Computed values

hexagonal calcium polonide (CaPo) (space group P63/mmc), temperature: 900, bands: hse06, carriers: electrons, doping: 19; strained cells' levels (r2SCAN, without spin-orbit coupling); electrons' deformation potential 2.8 eV
Tl3CrSn2Se6 (space group C2/m); r2SCAN+rVV10; volume 26 Å³ per atom
monoclinic C12H32N2O9 (space group C2); r2SCAN+rVV10; hole mass (along a) 8.3 m_e; hole mass (along b) 15 m_e
zincite (zinc oxide), chlorine–lithium complex (Cl_O–Li_Zn); HSE06 (remark: Li_Zn probably holds its hole too weakly here); binding energy (positive if they attract) (Fermi level at mid-gap) 0.91 eV; binding energy (positive if they attract) (Fermi level at the conduction band's bottom) 0.91 eV
orthorhombic GaGd4SbS9 (space group Aea2); PBEsol; formation energy -1.6 eV per atom
monoclinic ordered CuAlTe0.5Se1.5 (space group C2); r²SCAN; field gradient Vzz (Cu) 0.84 ×10²¹ V/m²; field gradient's asymmetry (Cu) 0.22; quadrupole coupling size (Cu) 4.47 MHz; highest NQR line (Cu) 2.25 MHz; field gradient Vzz (Al) 0.158 ×10²¹ V/m²; field gradient's asymmetry (Al) 0.91
orthorhombic ordered In0.5Al0.5N (space group Pna21), (210) surface plane; r²SCAN; surface energy 1.9 J/m²
orthorhombic CdCu2SiSe4 (space group Pmn21); r2SCAN with spin–orbit coupling (remark: The undoped crystal's own electrons and holes change the coefficient by 10 μV/K or more up to 10¹⁸ per cm³ at 900 K, and the second set's often at heavier doping and lower temperature too. Those values hang on the gap, and on giving electrons and holes the same relaxation time. r2SCAN usually makes a gap too narrow. HSE06 gives these bands a gap of 1.53 eV); undoped conductivity over relaxation time (a, 600 K) 0.0024 ×10¹⁸ per Ω m s; undoped conductivity over relaxation time (a, 900 K) 0.059 ×10¹⁸ per Ω m s; undoped conductivity over relaxation time (b, 600 K) 0.0018 ×10¹⁸ per Ω m s; undoped conductivity over relaxation time (b, 900 K) 0.045 ×10¹⁸ per Ω m s; undoped conductivity over relaxation time (c, 600 K) 0.0021 ×10¹⁸ per Ω m s; undoped conductivity over relaxation time (c, 900 K) 0.053 ×10¹⁸ per Ω m s
rhombohedral AlBaF6 (space group R-3m); r²SCAN; permittivity at 633 nm (ε2) 0.16
La8MgGa2 (space group Immm); r²SCAN; states at the Fermi level 1.22 per eV per atom
monoclinic CaYbCN2I2 (space group Cm); r2SCAN shifted to the HSE06 gap with spin–orbit coupling; calculated onset above band gap 0.04 eV; onset of direct absorption at 10 per μm 2.86 eV; direct absorption at 589 nm 0.00 per μm; efficiency of an ideal solar cell 0.5 μm thick by direct absorption 9.6 %
cubic Sn4Ir4Sr3 (space group I-43m), (211) surface plane, terminated by IrSn (out of SrIrSn), with 2 Ir beneath; r²SCAN; work function 3.9 eV
trigonal Sn2AuAgLa2 (space group P3m1); r²SCAN; plasma frequency 0.82 eV; rms Fermi velocity 3.02 ×10⁵ m/s; resistivity times mean free path 314 ×10⁻¹⁶ Ω m²; lowest plasma frequency 0.50 eV; highest plasma frequency 0.94 eV; resistivity times mean free path along best axis 254 ×10⁻¹⁶ Ω m²
monoclinic Bi3Au2Ba2 (space group C2/m); r2SCAN+rVV10; colour CIELAB (L*) 78; colour CIELAB (a*) 0.00; colour CIELAB (b*) 4; colour CIELAB (C*) 4
Fe5Rh4Ir (space group P4/mmm); r²SCAN; colour CIELAB (L*) 79; colour CIELAB (a*) 1; colour CIELAB (b*) -3; colour CIELAB (C*) 3
triclinic MnP2F12 (space group P-1); r2SCAN+U+rVV10; calculated layer band gap 6.10 eV; calculated layer least direct gap 6.10 eV